DFT results

According to GFN1-xTB (tight binding), WC-type zirconium monosulfide (space group P-6m2, no. 187) (biaxial ε_∥ = -2%, (10-10) plane) has a lowest zone-center optical phonon frequency (negative if imaginary) of 187.7 cm-1.